DFT results

Q: What does r2SCAN+rVV10 give for Rb2TmBiS4 [P2/m]?
A: The d_NN(Tm–S) is 2.73 Å, the d_NN(Bi–S) is 2.83 Å and the d_NN(Rb–S) is 3.25 Å.

Task: estimate the r²SCAN result for MoPd2Zn [P4/mmm].
Answer: d_NN(Pd–Zn) 2.64 Å and shortest Mo–Mo bond length 2.77 Å